[r2SCAN+D3(BJ)-ATM] ZrTi5O2 [Imm2] (remark: doubtful: the cells may differ in a second way, such as a distortion that only some of them made, so their differences needn't come from the stated change): volume of the unit cell = 226.0 Å³, number of formula units Z = 2
[DFT-r2SCAN] L12 Pt3Ga [Pm-3m]: volume of the unit cell (Z = 1) = 59.68 Å³
[SCAN] BaCaHg2Al2 [P-3m1]: volume of the unit cell = 156.9 Å³, number of atoms in the cell = 6
[DFT-r2SCAN] Ba2O(O2) [P4mm]: volume of the unit cell = 96.75 Å³, number of atoms in the cell = 5
[DFT-PBEsol] TiInSb [P4/nmm]: volume of the unit cell = 126.8 Å³, number of formula units Z = 2
[PBEsol+D3(BJ)] Te [C2]: volume of the unit cell (6 atoms) = 179.5 Å³
[optB86b-vdW] rocksalt TaC: volume of the unit cell = 89.10 Å³, number of atoms in the cell = 8
[r2SCAN+rVV10] MoSnO2 [C2/m]: volume of the unit cell = 115.5 Å³, number of atoms in the cell = 8, volume per atom = 14.44 Å³
[r2SCAN+rVV10] CaInSe [P4/nmm]: volume of the unit cell (Z = 2) = 159.0 Å³, volume per atom = 26.50 Å³
[DFT-r2SCAN] Fe3GaGe2 [P6/mmm]: volume of the unit cell (Z = 1) = 87.18 Å³
[r2SCAN+rVV10] CaB4 [P4/mbm]: volume of the unit cell (Z = 4) = 208.0 Å³
[DFT-PBEsol] Li6CdGa5 [P3m1]: volume of the unit cell (Z = 1) = 184.0 Å³
[DFT-r2SCAN] ZnO [Immm]: volume of the unit cell = 217.2 Å³, number of formula units Z = 10
[PET-OMat-S+D3(BJ) (machine-learned potential)] SrBiVO5 [P-1]: volume of the unit cell (16 atoms) = 252.5 Å³
[rev-vdW-DF2] WTaS3Te [P3m1]: volume of the unit cell (Z = 1) = 123.5 Å³, volume per atom = 20.58 Å³
[DFT-r2SCAN] CsCl-type LuPd: volume of the unit cell (2 atoms) = 39.96 Å³
[DFT-PBE] Li4In2GaAs [R-3m]: volume of the unit cell (hexagonal axes) = 439.7 Å³, number of atoms in the cell = 24
[optB86b-vdW] TiSiTe [I4/mmm]: volume of the unit cell = 244.6 Å³, number of formula units Z = 4
[EAM (force field)] Ni3Pd [P-6m2]: volume of the unit cell (Z = 1) = 48.57 Å³
[DFT-HSE06] BiThNSe2 [P4/nmm]: volume of the unit cell (Z = 2) = 249.8 Å³
[r2SCAN+rVV10] vacancy-ordered double perovskite Cs2SnCl6 [Fm-3m]: volume of the unit cell = 1088 Å³, number of formula units Z = 4, volume per atom = 30.23 Å³
[DFT-r2SCAN] Ni2Si3B [R3m]: volume of the unit cell (hexagonal axes, Z = 3) = 211.1 Å³
[DFT-HSE06] Li2In2SiS6 [Cc]: volume of the unit cell = 988.7 Å³, number of atoms in the cell = 44, volume per atom = 22.47 Å³
[DFT-r2SCAN] AgPbF6 [P-1]: volume of the unit cell = 122.6 Å³, number of formula units Z = 1
[DFT-r2SCAN] Sc6FeCo5 [Immm]: volume of the unit cell (24 atoms) = 375.8 Å³
[DFT-r2SCAN] K2TlScCl6 [P4/mmm]: volume of the unit cell (10 atoms) = 331.5 Å³
[DFT-r2SCAN] Hf2FeTe [P63/mmc]: volume of the unit cell = 166.8 Å³, number of formula units Z = 2
[PET-OMat-S (machine-learned potential)] TaMoW6 [Cmmm]: volume of the unit cell (Z = 2) = 261.3 Å³
[DFT-r2SCAN] LaCo5P3 [Cmcm]: volume of the unit cell (36 atoms) = 471.2 Å³, volume per atom = 13.09 Å³
[DFT-HSE06] AgCd2AlSe4 [Cm]: volume of the unit cell = 431.7 Å³, number of formula units Z = 2, volume per atom = 26.98 Å³
[CAM-B3LYP] Mg5S3SeTe [Imm2]: volume of the unit cell = 505.2 Å³, number of formula units Z = 2, volume per atom = 25.26 Å³
[r2SCAN+U+rVV10] InCrBr7 [P-1]: volume of the unit cell = 2127 Å³, number of atoms in the cell = 72, volume per atom = 29.54 Å³